Calculated properties

## rhombohedral sodium azide, at a pressure of 3 GPa
DFT-r2SCAN results
calculated smallest direct gap: 4.745 eV

## B2NP (P-4m2), +1.5% uniaxial strain along [001]
GW (G0W0 from LDA) results
calculated smallest direct gap: 1.679 eV

## cubic calcium difluoride, +2% (111) biaxial strain, out-of-plane dimension fixed
DFT-PBEsol results
calculated smallest direct gap: 7.226 eV
experiment: unstrained CaF2 (fluorite, Fm-3m): smallest direct gap = 11.7 eV (single crystal, Γ15-Γ1 interband transition, above exciton peak, reflection spectra)

## rhombohedral AlInN2 (R3m, no. 160)
DFT-PBEsol results
calculated smallest direct gap: 0.530 eV
experiment: Al0.5In0.5N (alloy, wurtzite, P63mc): optical gap = 2.56 eV (film, sputtered on sapphire, degenerate n-type 10^20-10^21 cm-3, Burstein-Moss shifted)

## monoclinic ZnCdCl2Br2 (Cm, no. 8)
PBE0@PBE results
calculated smallest direct gap: 5.289 eV

## villiaumite (sodium fluoride), -3% [110] uniaxial strain, lateral dimensions fixed
GW (G0W0 from PBEsol) results
calculated smallest direct gap: 10.78 eV
experiment: unstrained NaF (NaCl structure, Fm-3m): band gap = 11.6 eV

## CuAu-ordered GaAlAs2 (P-4m2), -2.4% uniaxial strain along [001]
HSE06@PBE results
calculated smallest direct gap: 1.730 eV

## tetragonal platinous sulfide, at a pressure of 2.5 GPa
DFT-PBE results
calculated smallest direct gap: 0.411 eV
experiment: PtS (tetragonal, B17, P42/mmc): band gap = 0.64 eV (polycrystal, thermal gap, p-type)

## monoclinic gallium orthoniobate (C2/m, no. 12), ε_biax = +1.5% in the (010) plane
DFT-r2SCAN results
calculated smallest direct gap: 4.263 eV

## tetragonal SnTiS4 (I-4, no. 82), using the ZrSnS4 cell parameters
HSE03 results
calculated smallest direct gap: 1.965 eV

## monoclinic Ga3InAs4(010) surface (Cm, no. 8), 4.1 Å thick film
DFT-PBE results
calculated smallest direct gap: 1.844 eV
experiment: In0.25Ga0.75As (alloy, F-43m): band gap = 1.18 eV (film, strained on GaAs, optical measurement)

## rhombohedral TlLuSe2 (R-3m, no. 166), using the ScTlSe2 cell parameters
DFT-HSE06 results
calculated smallest direct gap: 2.707 eV